Computed values

Formula, Symmetry, Method, K_0 [GPa]
ZrNb2WP4, Pmm2, DFT-PBEsol, 198
FeV2O4, I4_1/a, r2SCAN+U, 183
LaCo2GeSi, I4mm, DFT-r2SCAN, 107
Sc3AsS2, P-3m1, DFT-PBEsol, 102
Bi3AsTe6, Pm, r2SCAN+rVV10, 29
V13Al3, Amm2, DFT-r2SCAN, 143
Fe3Ni7, C2/m, PET-OMat-S (machine-learned potential), 169
ZrFe2Ga, Fm-3m, DFT-PBEsol, 187
CsAuH3, I4/mmm, optPBE-vdW, 14
Ca3AgAu2, Cmmm, DFT-r2SCAN, 50
WMoSi2, Imm2, SevenNet-l3i5 (machine-learned potential), 217
TaW6Co, P4/mmm, DFT-PBEsol, 290
Sr2Pt2Sn3, C2/m, DFT-r2SCAN, 64
CrTi2HfN4, Cm, MACE-MPA-0 (machine-learned potential), 222
HfTaNi6, P-6m2, DFT-r2SCAN, 223
MoMnCo2, P4/mmm, DFT-r2SCAN, 201